According to DD-RSH-CAM, Si_Al in lithium aluminum telluride (space group I-42d, #122) has a transition level above valence band (+1/0) of 2.24 eV, a transition level below conduction band (+1/0) of 1.30 eV, a transition level above valence band (0/-1) of 2.44 eV and a transition level below conduction band (0/-1) of 1.10 eV. At the HSE06 level, Pb3Be3S2Se4 (space group Cm, #8) (-1.5% uniaxial strain along [010]) shows a computed smallest direct gap of 2.107 eV and a median energy of the optical transitions of 5.214 eV. According to r2SCAN+rVV10 with HSE06 band edges, v_O in V2O3(SeO3)2 (space group P2_1/c, #14) (site 4e at 0.06 0.54 0.84, in the growth that favours it most) (remark: further charges may be stable) has a formation energy with Fermi level at valence band top (charge +2) of -2.54 eV, a formation energy with Fermi level at valence band top (charge +1) of -0.31 eV and a formation energy with Fermi level at valence band top (charge 0) of 1.63 eV. According to r2SCANh, Ni2SiO4 (space group Fd-3m) (remark: in its own antiferromagnetic order) has a net magnetic moment of 0.0 μB/atom.